Calculated properties

According to r2SCAN+rVV10 shifted to the HSE06 gap, monoclinic Pb3Se2Br2 (C2/m) has a n(589 nm) at 23° from c of 2.98, a principal refractive index at 589 nm (15° from a) of 3.57 and an index of refraction along b at a wavelength of 589 nm of 3.76. According to r2SCAN shifted to the HSE06 gap, Sr3Ga2(SeO3)6 (R-3c) has a refractive index at 589 nm (E ⊥ c) of 1.89 and a real part of the refractive index for E ∥ c at 589 nm of 1.75. According to r2SCAN+rVV10 shifted to the HSE06 gap, tetragonal GaAgAt4 (I-4) has a refractive index at 589 nm (E ⊥ c) of 2.60 and a real part of the refractive index for E ∥ c at 589 nm of 2.63. According to r2SCAN shifted to the HSE06 gap, trigonal In2GeF6 (P-3m1) has a refractive index at 589 nm (E ⊥ c) of 1.87 and a real part of the refractive index for E ∥ c at 589 nm of 1.84. According to r2SCAN shifted to the HSE06 gap, orthorhombic WCaBa2N4 (Pmmn) has a real part of the refractive index for E ∥ a at 589 nm of 2.41, an index of refraction along b at a wavelength of 589 nm of 2.44 and a real part of the refractive index for E ∥ c at 589 nm of 2.43. According to r2SCAN+U+rVV10 shifted to the HSE06 gap, monoclinic Fe2NiBr8 (C2/m) has an index of refraction along b at a wavelength of 589 nm of 2.09, a n(589 nm) at 14° from c of 2.28 and a principal refractive index at 589 nm (16° from a) of 2.36. According to r2SCAN+U shifted to the HSE06 gap, monoclinic UInNa2Cl8 (P2/m) has an index of refraction along b at a wavelength of 589 nm of 1.61, a principal refractive index at 589 nm (36° from a) of 1.73 and a n(589 nm) at 38° from c of 1.80. According to r2SCAN+U+rVV10 shifted to the HSE06 gap, Mo3SeCl7 (Cm) has an index of refraction at 589 nm almost perpendicular to the ab-plane of 2.44, a principal refractive index at 589 nm (8° from a) of 2.66 and an index of refraction along b at a wavelength of 589 nm of 3.18. At the r2SCAN shifted to the HSE06 gap level, NH4Sb4F13 (I-4) shows a refractive index at 589 nm (E ⊥ c) of 1.65 and a real part of the refractive index for E ∥ c at 589 nm of 1.68. At the r2SCAN+U shifted to the HSE06 gap level, rhombohedral CoCdLa2O6 (R-3) shows a refractive index at 589 nm (E ⊥ c) of 2.71 and a real part of the refractive index for E ∥ c at 589 nm of 2.66. At the r2SCAN shifted to the HSE06 gap level, VS (P63/mmc) shows a refractive index at 589 nm (E ⊥ c) of 3.20 and a real part of the refractive index for E ∥ c at 589 nm of 3.50. According to r2SCAN shifted to the HSE06 gap, triclinic Bi2K4O5 (P-1) has a principal refractive index at 589 nm (10° from a) of 1.93, a n(589 nm) at 24° from c of 1.94 and a refractive index at 589 nm nearly normal to the ac plane of 2.00.